Calculations on Mg<sub>8</sub>KGe<sub>2</sub>As<sub>3</sub> (space group P-3m1) (temperature: 300) with Boltzmann equation in PET-MAD, on a structure that the potential relaxed and DFT didn't yield an isotropic average of the lattice thermal conductivity κ<sub>l</sub> at 300 K from MLP-based BTE calculations of 3.08 W/m·K, a BTE-calculated κ<sub>latt</sub> in the direction of easiest heat flow at 300 K (ML interatomic potential) of 3.90 W/m·K, a Boltzmann-transport lattice thermal conductivity κ<sub>l</sub> along the poorest-conducting direction at 300 K from a machine-learned force field of 1.42 W/m·K, a ratio of maximum to minimum directional lattice thermal conductivity at 300 K from the Boltzmann transport equation with a machine learning interatomic potential of 2.74, an isotopically pure mean κ<sub>L</sub> at 300 K (MLIP, BTE) of 3.11 W/m·K and an avg. phonon linewidth/frequency (300 K, BTE, ML potential) of 1.83 %.
Calculations on RbGe16Si3As3 (space group R3m) (temperature: 300) with Boltzmann equation in PET-MAD, on a structure that the potential relaxed and DFT didn't yield an isotropic average of the lattice thermal conductivity κ<sub>l</sub> at 300 K from MLP-based BTE calculations of 6.92 W/m·K, a BTE-calculated κ<sub>latt</sub> in the direction of easiest heat flow at 300 K (ML interatomic potential) of 7.27 W/m·K, a Boltzmann-transport lattice thermal conductivity κ<sub>l</sub> along the poorest-conducting direction at 300 K from a machine-learned force field of 6.74 W/m·K, a ratio of maximum to minimum directional lattice thermal conductivity at 300 K from the Boltzmann transport equation with a machine learning interatomic potential of 1.08, an isotopically pure mean κ<sub>L</sub> at 300 K (MLIP, BTE) of 7.07 W/m·K and an avg. phonon linewidth/frequency (300 K, BTE, ML potential) of 0.66 %.
With Boltzmann equation in PET-MAD, on a structure that the potential relaxed and DFT didn't, we obtain for yttrium oxyfluoride (YOF) (space group I-4) (temperature: 300) an isotropic average of the lattice thermal conductivity κ<sub>l</sub> at 300 K from MLP-based BTE calculations of 1.61 W/m·K, a BTE-calculated κ<sub>latt</sub> in the direction of easiest heat flow at 300 K (ML interatomic potential) of 1.77 W/m·K, a Boltzmann-transport lattice thermal conductivity κ<sub>l</sub> along the poorest-conducting direction at 300 K from a machine-learned force field of 1.29 W/m·K, a ratio of maximum to minimum directional lattice thermal conductivity at 300 K from the Boltzmann transport equation with a machine learning interatomic potential of 1.37, an isotopically pure mean κ<sub>L</sub> at 300 K (MLIP, BTE) of 1.61 W/m·K and an avg. phonon linewidth/frequency (300 K, BTE, ML potential) of 4.36 %.
Calculations on Bi<sub>2</sub>Hg<sub>2</sub>Sr (space group I4<sub>1</sub>/amd) (temperature: 300) with Boltzmann equation in PET-MAD, on a structure that the potential relaxed and DFT didn't yield an isotropic average of the lattice thermal conductivity κ<sub>l</sub> at 300 K from MLP-based BTE calculations of 0.65 W/m·K, a BTE-calculated κ<sub>latt</sub> in the direction of easiest heat flow at 300 K (ML interatomic potential) of 0.83 W/m·K, a Boltzmann-transport lattice thermal conductivity κ<sub>l</sub> along the poorest-conducting direction at 300 K from a machine-learned force field of 0.29 W/m·K, a ratio of maximum to minimum directional lattice thermal conductivity at 300 K from the Boltzmann transport equation with a machine learning interatomic potential of 2.86, an isotopically pure mean κ<sub>L</sub> at 300 K (MLIP, BTE) of 0.65 W/m·K and an avg. phonon linewidth/frequency (300 K, BTE, ML potential) of 5.47 %.
Calculations on KBa2AlTe4 (space group P-421c) (temperature: 300) with Boltzmann equation in PET-MAD, on a structure that the potential relaxed and DFT didn't yield an isotropic average of the lattice thermal conductivity κ<sub>l</sub> at 300 K from MLP-based BTE calculations of 0.58 W/m·K, a BTE-calculated κ<sub>latt</sub> in the direction of easiest heat flow at 300 K (ML interatomic potential) of 0.70 W/m·K, a Boltzmann-transport lattice thermal conductivity κ<sub>l</sub> along the poorest-conducting direction at 300 K from a machine-learned force field of 0.32 W/m·K, a ratio of maximum to minimum directional lattice thermal conductivity at 300 K from the Boltzmann transport equation with a machine learning interatomic potential of 2.19, an isotopically pure mean κ<sub>L</sub> at 300 K (MLIP, BTE) of 0.58 W/m·K and an avg. phonon linewidth/frequency (300 K, BTE, ML potential) of 3.80 %.
Calculations on CaCs<sub>2</sub>Se<sub>2</sub>O<sub>6</sub> (space group R-3m) (temperature: 300) with Boltzmann equation in PET-MAD, on a structure that the potential relaxed and DFT didn't yield an isotropic average of the lattice thermal conductivity κ<sub>l</sub> at 300 K from MLP-based BTE calculations of 1.31 W/m·K, a BTE-calculated κ<sub>latt</sub> in the direction of easiest heat flow at 300 K (ML interatomic potential) of 1.55 W/m·K, a Boltzmann-transport lattice thermal conductivity κ<sub>l</sub> along the poorest-conducting direction at 300 K from a machine-learned force field of 0.85 W/m·K, a ratio of maximum to minimum directional lattice thermal conductivity at 300 K from the Boltzmann transport equation with a machine learning interatomic potential of 1.83, an isotopically pure mean κ<sub>L</sub> at 300 K (MLIP, BTE) of 1.32 W/m·K and an avg. phonon linewidth/frequency (300 K, BTE, ML potential) of 4.00 %.